SrIr₂CuGa₄ (R3̄m, No. 166) was studied in r²SCAN, where its unscreened plasma energy of free electrons equals 4.88 eV, its least unscreened plasma energy over polarisations equals 2.19 eV, its lowest plasmon equals 14.51 eV, its plasmonic quality −ε1/ε2 at 633 nm equals 0.45, its sunlight absorbed by an opaque piece equals 38 % and its daylight through a 10 nm film equals 34 %.